compound; space group; method; calculated band-gap energy (incl. SOC) [eV]
La5AlSn2; I4/mcm; r2SCAN; 0.00